Computed values

Ti2CoSi2 in P4/mbm
functional: DFT (r2SCAN)
density: 5.152 g/cm³
mean distance to the nearest neighbour: 2.373 Å
lattice constant a: 5.897 Å
lattice constant c: 3.909 Å
mean distance from the Co site to its 4 nearest neighbours: 2.269 Å

Ti4WIr in P-3m1
functional: DFT (r2SCAN)
electrons per atom (filled shells, Ti 3d): 2.9
band centre from the Fermi level (filled shells, Ti 3d): -1.68 eV
electrons per atom (filled shells, W 5d): 5.2
band centre from the Fermi level (filled shells, W 5d): -1.92 eV
electrons per atom (filled shells, Ir 5d): 7.9
band centre from the Fermi level (filled shells, Ir 5d): -3.69 eV